Simulation summary

| Formula | Space group | System | Functional | Bulk modulus B0 [GPa] |
|---|---|---|---|---|
| rhombohedral AlBAs₂ | R3m, #160 | -1.5% biaxial strain in the (0001) plane | GGA-PBEsol | 99 |